Calculations on GaAs with 5×10¹⁶ cm⁻³ Ge at +0.3% strain with VASP (PBEsol) (remark: the next with an even envelope) yield a separation from the next energy level of 9.98 meV.
With VASP (PBEsol), we obtain for Si with 1.2×10¹⁵ cm⁻³ As at +0.11% strain (remark: the next with an even envelope) a separation from the next energy level of 5.94 meV.
Calculations on InP containing 1×10¹⁵ cadmium atoms per cm³ and subjected to +0.6% strain with VASP (r²SCAN) (remark: the next with an even envelope) yield a separation from the next energy level of 28.2 meV.
Calculations on InP containing 1×10¹³ Zn atoms/cm³ and strained by +0.6% with VASP (r²SCAN) (remark: the next with an even envelope) yield a separation from the next energy level of 27.8 meV.